r²SCAN run on AgAlSnS4 (Imma, no. 74) finished: rate of change of the band gap with pressure = 24.3 meV/GPa, calculated bandgap volume deformation potential αV = -1.90 eV, calculated volume deformation potential of the minimum direct band gap = -1.86 eV, bulk modulus (K) = 78.4 GPa
r²SCAN run on Ba5Ag (C2/m, no. 12) finished: single-crystal elastic constant C44 = 5.4 GPa, single-crystal elastic constant C55 = 7.0 GPa, single-crystal elastic constant C66 = 5.2 GPa, single-crystal elastic constant C15 = 0.6 GPa, single-crystal elastic constant C25 = -2.3 GPa, single-crystal elastic constant C35 = -0.2 GPa
r²SCAN run on Ti3VC4 (R-3m, no. 166), dilute Cu dopant finished: copper heat of solution = 2.46 eV, copper solution energy E_sol at saturation = 2.46 eV, change in crystal volume on incorporating a single copper impurity = 9.7 Å³, enthalpy of solution at saturation relative to that from the pure element = 0.00 eV
r²SCAN with HSE06's shift run on amorphous Se-Sn-Ge (15 at.% Sn and 12 at.% Ge, balance Se) (remark: a learned potential made the glass; this method failed a lab check: Tauc gap, between like materials) finished: calculated Tauc optical gap = 1.225 eV
HSE06 run on Bi3CrO7 (C2221) finished: calculated minimum vertical gap between the valence and conduction bands = 0.66 eV, bandgap calculated with spin–orbit coupling (SOC) = 0.61 eV
r²SCAN run on MgMn4SeTe4 (R3m, no. 160) finished: magnetic moment per atom = 2.00 Bohr magnetons per atom
HSE06 run on Zr2Ni3 (Cmce, no. 64) finished: mean atomic volume = 15.1 Å^3/atom
B3LYP run on InGa3O6 (Cm, no. 8) finished: magnetic moment per atom = 0.00 Bohr magnetons per atom